First-principles data

Cd1 Se3 Te1 Zn3 [R3m] by r2SCAN+SOC → calculated band gap 0.77 eV
Cu1 Ga1 Ge1 Te4 [I-4] by DFT-HSE06 → calculated band gap 0.87 eV
B5N3PAs [Imm2] by DFT-HSE06 → calculated band gap 1.20 eV
CsTiI2Cl [Cmcm] by DFT-HSE06 → calculated band gap 2.66 eV
Cu4 S4 Ti1 [I-42m] by DFT-HSE06 → calculated band gap 2.40 eV
C6Cl4S4 [P21/c], +1.2% uniaxial strain along [001] by HSE06+D3(BJ) → calculated band gap 2.03 eV
As1 Ce1 O1 Zn1 [P4/nmm] by DFT-HSE06 → calculated band gap 1.25 eV
Hf3Mn5Zn2 [Amm2] by DFT-PBEsol (remark: doubtful) → calculated band gap 0.00 eV
Br6 Li2 Sn1 [P-31m] by HSE06+D3(BJ) → calculated band gap 2.72 eV
Ca1 Cs2 H4 [I4/mmm] by DFT-HSE06 → calculated band gap 4.07 eV
O4 S1 Te1 [C2/c], pressure: 4 GPa by HSE06+D3 → calculated band gap 3.81 eV
Lu2Ru1.25Ti0.75O7 [Fd-3m], substitutionally disordered alloy by DFT-HSE06 → calculated band gap 1.83 eV